Simulation summary

| crystal | space group | theory | result |
|---|---|---|---|
| Li2GaSb | Fm-3m | PET-OMat-S (machine-learned potential) | unit cell volume 308.6 Å³; number of atoms in the cell 16 |
| tetragonal BaSm₂PtO₅ | P4/mbm | DFT-r2SCAN | unit cell volume 264.2 Å³; number of atoms in the cell 18; volume per atom 14.68 Å³ |
| orthorhombic PbSi₃CGe₃ | Pmm2 | PET-OMAD-S (machine-learned potential) | volume of the unit cell (Z = 1) 161.9 Å³ |
| hexagonal SrLu₃Ni₂Ge₆ | P6/mmm | DFT-r2SCAN | conventional cell volume 236.0 Å³; number of atoms in the cell 12 |
| AgPbFeF6 | P42nm | r²SCAN+U | volume of the unit cell 289.4 Å³; number of atoms in the cell 18; volume per atom 16.08 Å³ |
| trigonal Hf₃Zr₃CN₅ | P31m | DFT-PBEsol | volume of the unit cell 140.7 Å³; number of atoms in the cell 12 |
| tetragonal AlVAs₂Br₂ | I4̄m2 | MACE-MPA-0 (machine-learned potential) | cell volume V (12 atoms) 275.6 Å³ |
| hexagonal HfTaWC | P6̄m2 | MACE-MPA-0 (machine-learned potential) | unit cell volume (Z = 2) 120.9 Å³ |
| triclinic CdGaAlSeS₂Te | P1 | PET-OMat-S+D3(BJ) (machine-learned potential) | volume of the unit cell 177.5 Å³; number of atoms in the cell 7 |
| tetragonal FeGeOTe | P4/nmm | DFT-r2SCAN | conventional cell volume 146.2 Å³; number of formula units Z 2 |
| TiNb6Al | Amm2 | DFT-r2SCAN | conventional cell volume (Z = 2) 282.4 Å³ |
| trigonal SmZn₃N₃ | P3m1 | DFT-r2SCAN | unit-cell volume (Z = 1) 99.40 Å³ |
| MgNi2Ge2 | I4/mmm | DFT-r2SCAN | conventional cell volume (Z = 2) 151.0 Å³ |
| tetragonal Ti₃Au₄ | I4/mmm | DFT-PBEsol | conventional cell volume (Z = 2) 230.1 Å³ |
| alpha-arsenic | - | vdW-DF-C09 | unit cell volume (hexagonal axes, 6 atoms) 130.6 Å³ |
| WFe6Ir | P4/mmm | DFT-r2SCAN | conventional cell volume (Z = 1) 100.8 Å³ |
| trigonal Ge₂Al₂S₅ | P3̄m1 | rev-vdW-DF2 | cell volume (9 atoms) 171.1 Å³ |
| Xe | Im-3m | rVV10 | conventional cell volume 110.8 Å³; number of atoms in the cell 2 |
| orthorhombic In₂Au₄SbBi | Fmmm | DFT-PBEsol | volume of the unit cell 738.0 Å³; number of atoms in the cell 32; volume per atom 23.06 Å³ |
| trigonal cobalt bromide | P3̄m1 | DFT-r2SCAN | cell volume (3 atoms) 77.61 Å³; volume per atom 25.87 Å³ |
| orthorhombic thorium diselenide | Pnma | r²SCAN+rVV10 | volume of the unit cell 305.4 Å³; number of formula units Z 4; volume per atom 25.45 Å³ |
| ilmenite-type lithium niobate | - | DFT-r2SCAN | unit cell volume (hexagonal axes) 334.1 Å³; number of atoms in the cell 30 |
| tetragonal LaFeSi | P4/nmm | r²SCAN+SOC | cell volume 120.5 Å³; number of formula units Z 2; volume per atom 20.09 Å³ |
| orthorhombic YVO₂(SeO₃)₂ | Aem2 | r²SCAN+rVV10 | unit-cell volume (Z = 4) 602.4 Å³; volume per atom 12.55 Å³ |